compound; space group; system; method; remark; result; experiment
B2 FeCo; Pm-3m, No. 221; -; DFT-r2SCAN; -; "Cp at 300 K 45.8 J/(mol K); specific heat capacity at 300 K 0.399 J g⁻¹ K⁻¹; C_el 0.4 J/(mol K)"; -
amorphous (Al0.8Sc0.12La0.08)2O3; -; -; r²SCAN+rVV10; a learned potential made the glass; "vibrational entropy S_vib at 300 K 1.78 k_B per atom; ZPE 85.5 meV per atom"; -
B12 Sc1; Fm-3m, No. 225; -; DFT-r2SCAN; -; "energy above hull (E_hull) 0.0 meV per atom; energy of cohesion 6.25 eV per atom; density of states at the Fermi level 0.08 per eV per atom; unrenormalized Sommerfeld coefficient γ_0 2.3 mJ/(mol K²); mass density 2.86 g cm⁻³"; density 2.836 g/cm³ (cubic, X-ray density)
Zr7Ni3; P63mc; -; DFT-r2SCAN; -; "energy above hull (E_hull) 12 meV per atom; energy of cohesion 5.64 eV per atom; density of states at the Fermi level 1.06 per eV per atom; unrenormalized Sommerfeld coefficient γ_0 25.1 mJ/(mol K²); mass density 6.91 g cm⁻³"; -
Hf1 Mo1 Se6 Sn1; P3m1, No. 156; -; PBEsol+DMFT; -; γ_el 5.454 mJ/(mol K²); -
Mg2IrSn; P63/mmc; -; DFT-r2SCAN; -; "energy above hull (E_hull) 0.0 meV per atom; energy of cohesion 3.90 eV per atom; density of states at the Fermi level 0.37 per eV per atom; unrenormalized Sommerfeld coefficient γ_0 3.52 mJ/(mol K²); mass density 7.79 g cm⁻³; SOC-corrected formation energy -0.441 eV per atom"; -
Ga2 Se5; I4/m, No. 87; -; r²SCAN+rVV10; -; "S_vib(50 K) 35.0 J/(mol K); S_vib(100 K) 97.3 J/(mol K); S_vib(200 K) 193.9 J/(mol K); S_vib(298 K) 258.3 J/(mol K); S_vib(600 K) 377.3 J/(mol K); S_vib(1000 K) 465.5 J/(mol K)"; -
Au1 Ir1 V6; Pm-3, No. 200; -; DFT-r2SCAN; -; "energy above hull (E_hull) 28 meV per atom; energy of cohesion 5.14 eV per atom; density of states at the Fermi level 1.07 per eV per atom; unrenormalized Sommerfeld coefficient γ_0 20.24 mJ/(mol K²); mass density 10.42 g cm⁻³; SOC-corrected formation energy -0.339 eV per atom"; -
a-Si26C45N7H22 (ρ = 2.226 g/cm³); -; -; r²SCAN+rVV10; a learned potential made the glass; "vibrational entropy S_vib at 300 K 1.022 k_B per atom; ZPE 157 meV per atom"; -
amorphous Si-Mg-Y-O (cation ratio Si:Mg:Y = 56:32:12); -; -; r²SCAN+rVV10; a learned potential made the glass; "vibrational entropy S_vib at 300 K 1.86 k_B per atom; ZPE 91.4 meV per atom"; -
N8 Sc5 Ti3; R-3m, No. 166; -; r²SCAN, harmonic, at constant volume; -; harmonic heat capacity at 298 K by r2SCAN 294 J/(mol K); -
Al2 La1 Mg3; Immm, No. 71; -; DFT-r2SCAN; -; "energy above hull (E_hull) 88 meV per atom; energy of cohesion 2.89 eV per atom; density of states at the Fermi level 0.24 per eV per atom; unrenormalized Sommerfeld coefficient γ_0 3.36 mJ/(mol K²); mass density 3.02 g cm⁻³"; -
Ga1 In1 S3; P61, No. 169; -; DFT-r2SCAN; -; "S_vib(50 K) 18.5 J/(mol K); S_vib(100 K) 51.5 J/(mol K); S_vib(200 K) 109.5 J/(mol K); S_vib(298 K) 152.0 J/(mol K); S_vib(600 K) 234.5 J/(mol K); S_vib(1000 K) 297.0 J/(mol K)"; -
RbLiPaTe4; P21/m; -; r²SCAN+rVV10; -; "energy above hull (E_hull) 57 meV per atom; energy of cohesion 3.78 eV per atom; density of states at the Fermi level 0.15 per eV per atom; unrenormalized Sommerfeld coefficient γ_0 2.52 mJ/(mol K²); mass density 6.09 g cm⁻³; SOC-corrected formation energy -1.030 eV per atom"; -
Mg6PtAu2; Immm; -; DFT-r2SCAN; -; "energy above hull (E_hull) 72 meV per atom; energy of cohesion 3.05 eV per atom; density of states at the Fermi level 0.43 per eV per atom; unrenormalized Sommerfeld coefficient γ_0 9.09 mJ/(mol K²); mass density 6.38 g cm⁻³; SOC-corrected formation energy -0.519 eV per atom"; -
Nb2CSe2; P-3m1; sheet, 2 layers; PBEsol+DMFT; -; γ_el 2.575 mJ/(mol K²); -
Hf3ZrC4; Pmmm; -; DFT-r2SCAN; -; "lowest ω_opt(Γ) (< 0 if imaginary) 126.1 cm⁻¹; directionally averaged linear coefficient of thermal expansion (CTE) at 300 K 5.532 ppm/K; average Grüneisen parameter at 300 K 1.648; C_P(T = 300 K) 152.16 J/(mol K); standard entropy at 298.15 K 152.32 J/(mol K)"; -
F4 Ti1; C2/c, No. 15; -; r²SCAN+rVV10; -; "S_vib(50 K) 12.5 J/(mol K); S_vib(100 K) 37.0 J/(mol K); S_vib(200 K) 83.0 J/(mol K); S_vib(298 K) 119.0 J/(mol K); S_vib(600 K) 195.0 J/(mol K); S_vib(1000 K) 256.0 J/(mol K)"; F4 Ti1 (Pnma): standard entropy 134 J/(mol K) (298.15 K)
P3 Pd3 Sr2; Immm, No. 71; -; DFT-r2SCAN; -; "energy above hull (E_hull) 0.0 meV per atom; energy of cohesion 4.26 eV per atom; density of states at the Fermi level 0.26 per eV per atom; unrenormalized Sommerfeld coefficient γ_0 4.88 mJ/(mol K²); mass density 6.37 g cm⁻³"; -
Ce4 N1 O3; Pm-3m, No. 221; -; DFT-r2SCAN; -; "energy above hull (E_hull) 10 meV per atom; energy of cohesion 6.41 eV per atom; density of states at the Fermi level 0.55 per eV per atom; unrenormalized Sommerfeld coefficient γ_0 10.40 mJ/(mol K²); mass density 8.10 g cm⁻³"; -
InGa3Sn3; R-3; -; DFT-r2SCAN; -; "energy above hull (E_hull) 136 meV per atom; energy of cohesion 2.82 eV per atom; density of states at the Fermi level 0.42 per eV per atom; unrenormalized Sommerfeld coefficient γ_0 7.00 mJ/(mol K²); mass density 6.71 g cm⁻³; SOC-corrected formation energy 0.139 eV per atom"; -
Gd2 Ge2 O7; P41212, No. 92; -; DFT-r2SCAN; -; "constant-volume heat capacity at 50 K 37 J/(mol K); constant-volume heat capacity at 100 K 97 J/(mol K); constant-volume heat capacity at 200 K 169 J/(mol K); constant-volume heat capacity at 298 K 208 J/(mol K); constant-volume heat capacity at 600 K 252 J/(mol K); constant-volume heat capacity at 1000 K 266 J/(mol K)"; -
Al1 B8 Mg2 Ta1; P6/mmm, No. 191; -; r²SCAN, harmonic; -; "upper-to-lower edge frequency ratio of the lowest phonon band gap (r2SCAN, 1 if no gap) 1; zero-point vibrational energy (ZPVE) from the r2SCAN meta-GGA 94.8 meV per atom; S_vib(298 K, r2SCAN) 142 J/(mol K)"; -
Cu1 Ni1 Te4; C2/m, No. 12; -; DFT-r2SCAN; -; "energy above hull (E_hull) 38 meV per atom; energy of cohesion 3.04 eV per atom; density of states at the Fermi level 0.44 per eV per atom; unrenormalized Sommerfeld coefficient γ_0 6.18 mJ/(mol K²); mass density 7.40 g cm⁻³; SOC-corrected formation energy -0.103 eV per atom"; -